1. Li₂TiN₂ in P3̄m1, trigonal, +2.4% uniaxial strain along [1-100]: PET-MAD-S 1.6+D3(BJ) (machine-learned potential) total energy per atom referenced to zero strain 5.033 meV/atom, σ (uniaxial, tension positive) 7.809 GPa
2. CaO2 in Cmcm, +1.5% biaxial strain in the (001) plane: AM05 total energy per atom referenced to zero strain 2.421 meV/atom, average in-plane stress (tensile positive) 1.908 GPa
3. Cs₃AuGe₄ in Pmmn, orthorhombic, +2.4% biaxial strain in the (001) plane, other dimensions held: GGA-PBEsol total energy per atom referenced to zero strain 3.754 meV/atom, average in-plane stress (tensile positive) 0.766 GPa
4. Sc₃GaAl₃N₇ in R3m, rhombohedral, +2% uniaxial strain along [1-100], other dimensions held: PET-MAD-S 1.6 (machine-learned potential) total energy per atom referenced to zero strain 5.611 meV/atom, σ (uniaxial, tension positive) 9.046 GPa
5. ordered Cd₀.₂₅Hg₀.₇₅S₀.₂₅Te₀.₇₅ in Amm2, orthorhombic, +1.6% biaxial strain in the (001) plane: HISS (remark: doubtful: the k-mesh, or the interpolation on it, may be too coarse) total energy per atom referenced to zero strain 3.252 meV/atom, average in-plane stress (tensile positive) 0.944 GPa
6. ordered Ge₁.₅Si₁.₅C₂ in Imm2, orthorhombic, +2.25% shear strain between [010] and [100]: PET-OMat-S (machine-learned potential) total energy per atom referenced to zero strain 1.560 meV/atom, shear stress component 1.640 GPa
7. LaIrAs in I41md, -3% uniaxial strain along [100]: GGA-PBEsol total energy per atom referenced to zero strain 4.497 meV/atom, σ (uniaxial, tension positive) -2.269 GPa
8. KTaO₃ in Pm3̄m, cubic, -1.2% uniaxial strain along [001]: SevenNet-l3i5 (machine-learned potential) total energy per atom referenced to zero strain 2.364 meV/atom, σ (uniaxial, tension positive) -4.890 GPa